Calculated properties

formula; symmetry; method; result
chromium monoboride; Cmcm; DFT-HSE06; unit cell volume (Z = 4) 66.88 Å³
InAsF6; R-3; mBEEF; "unit cell volume (hexagonal axes) 381.2 Å³; number of atoms in the cell 24"